| Formula | Space group | Theory | Result |
|---|---|---|---|
| LaMg2PtGe | I4mm | r²SCAN | permittivity at 633 nm (ε1) -6.5; permittivity at 633 nm (ε2) 26 |
| ordered Sr0.5Ca0.5RhN | P-4m2 | r²SCAN | plasma frequency 5.15 eV; rms Fermi velocity 6.73 ×10⁵ m/s; resistivity times mean free path 12.8 ×10⁻¹⁶ Ω m²; lowest plasma frequency 2.25 eV; highest plasma frequency 6.10 eV; resistivity times mean free path along best axis 9.26 ×10⁻¹⁶ Ω m² |
| VMoN2 | P63/mmc | r²SCAN | formation energy -0.91 eV/atom |
| CaCoNiGe2 | P42/mmc | MACE-MPA-0 (machine-learned potential) | elastic constant C44 48.22 GPa; Poisson's ratio (Hill average) 0.290; longitudinal speed of sound in a polycrystal 4.960 km/s; transverse speed of sound in a polycrystal 2.697 km/s; elastic Debye temperature 351.8 K |